ZrWS4 (space group P-6m2) by BEEF-vdW => computed energy band gap 0.0 eV
SrCu2In3 (space group P6/mmm) by r²SCAN => bare Drude plasma energy 5.87 eV, lowest bulk plasmon energy 11.65 eV, plasmonic figure of merit −ε′/ε″ at 633 nm 0.58, solar absorptance of an opaque sample 32 %, luminous transmittance of a 10 nm thick film 26 %, energy width ΔE of the hyperbolic window 0.00 eV
Ti3Mn2Pt (space group P4/mmm) by r²SCAN => reflectance (λ = 450 nm) 61 %, reflectance (λ = 550 nm) 59 %, reflectance (λ = 633 nm) 57 %, reflectance (λ = 650 nm) 57 %
β-silicon nitride, O(N)-Mg(Si) complex by r²SCAN => E_bind for (Mg(Si)-O(N))× formed from Mg(Si)′ + O(N)• (positive if bound) 1.93 eV, E_bind for (Mg(Si)-O(N))′ formed from Mg(Si)′′ + O(N)• (positive if bound) 2.58 eV
Lu2S2BrI (space group Pmm2) by rVV10 => electron effective mass 0.59 mₑ
brannerite-type magnesium metavanadate, at 300 K by r²SCAN => κph 5.1 W/m-K, isotope-pure lattice thermal conductivity (LTC) 5.2 W/m-K, lattice thermal conductivity including grain-boundary scattering (100 nm grains) 4.5 W/m-K, phononic thermal diffusivity 1.9 mm²/s, isochoric heat capacity Cv 2.65 MJ/(m³ K), heat-capacity-weighted phonon–phonon linewidth in per cent of frequency 3.2
Zn2Hg4Se5Te (space group P3m1), +2% biaxial strain in the (10-10) plane by HSE => computed energy band gap 0.0 eV
RbMg4As2P (space group P4/mmm) by r2SCAN+rVV10 => rigidity modulus 20 GPa, Young modulus 50 GPa
Mo5CrSi2 (space group P-4m2) by r²SCAN => bare Drude plasma energy 5.19 eV, lowest unscreened intraband plasma energy over electric-field directions 5.09 eV, lowest bulk plasmon energy 22.17 eV, solar absorptance of an opaque sample 38 %, luminous transmittance of a 10 nm thick film 12 %, energy width ΔE of the hyperbolic window 0.00 eV
Nb2C (space group Pbcn), (111) surface, ending in Nb over Nb, Nb and 2 C by r²SCAN => isotropic surface stress f (tensile positive) 2.1 N/m
Lu8Si5C (space group I-4), on the lattice of Sc8Si5C by r²SCAN => density of electronic states g(E) within roughly 0.4 eV on either side of the Fermi level 0.303 states/eV per atom
CsLiHgS2 (space group Cmme), S(i) by r2SCAN+rVV10 with HSE06 band edges => zero-phonon energy for hole capture at a centre of charge -2 2.58 eV, dFC (hole capture, initial charge state -2) 0.84 eV, PL peak position for radiative hole capture by the -2 charge state 1.74 eV, PL band width W(300 K) for hole capture by the -2 state 0.51 eV
CuCrSnS4 (space group Imma), at 300 K by r²SCAN => frequency below which phonons contribute 50% of κL 43 1/cm, frequency below which phonons contribute 90% of κL 94 1/cm
AuAsO4 (space group C2/c), N(O), site 8f at 0.02 0.23 0.07, in equilibrium with the phases into which the crystal would decompose by r2SCAN with HSE06 band edges => formation energy (charge +1, Fermi level at VBM) 3.57 eV, formation energy (charge 0, Fermi level at VBM) 4.22 eV, formation energy (charge -1, Fermi level at VBM) 6.99 eV
Pb3(XeF2)11(PF6)6 (space group C2/m) by r2SCAN+rVV10 => a-axis hole effective mass 3.6 mₑ, hole mass along the b-axis 5.7 mₑ, mh* (⊥ ab plane) 45 mₑ
Ba2CuF7 (space group C2/c) by r²SCAN => computed direct gap Eg^dir 1.07 eV
ZnNpF6 (space group Fm-3m) by r²SCAN => E_hull 45 meV/atom, cohesive energy per atom 4.81 eV per atom, mass per unit volume 4.72 g/cm³, formation energy with SOC -3.426 eV per atom
rhombohedral SrCN2(11-20) with a trigonal CaMg2N2(10-11) overlayer by r2SCAN+rVV10 with HSE06 band edges => band offset VBM(film) − VBM(substrate) 1.78 eV, band offset CBM(film) − CBM(substrate) 0.68 eV
AlB4P3As2 (space group R3m), at 3 GPa by GFN1-xTB (tight binding) (remark: without LO-TO splitting) => highest phonon wavenumber at q = 0 (without LO–TO splitting) 738 1/cm
Hf6Sn2P (space group P-62m) by r²SCAN => rigidity modulus 67.2 GPa, Young modulus 173 GPa, Poisson's ratio ν 0.28, mass per unit volume 12 g/cm³, K 133 GPa, universal elastic anisotropy (AU) 0.58
WMoSSe3 (space group P21/m), two-dimensional structure, 2 layers by GLLB-SC => computed min. direct gap 2.001 eV
Pd8Al2Sn (space group C2/m) by r²SCAN => C44 59.2 GPa, C55 26.9 GPa, C66 65.6 GPa, C15 -11.6 GPa, C25 7.5 GPa, C35 3.0 GPa
Al5AsSb4 (space group R3m) by r²SCAN => lowest q = 0 optical phonon frequency ν_opt (minus sign if imaginary) 40.74 1/cm, direction-averaged lattice contribution to the thermal conductivity at room temperature 37.25 W/m-K, basal-plane (⊥ c) lattice thermal conductivity at room temperature 41.39 W/m-K, Tr(κL)/3 at room temperature with zero isotopic mass variance 38.23 W/m-K
Ba3Sr2LaTi6H6O12 (space group P-6m2) by r²SCAN (remark: the magnetic order is undecided) => max. atomic moment 0.65 μB, magnetisation μ0M 0.00 T, unsigned degree of spin polarisation at EF 0.00 %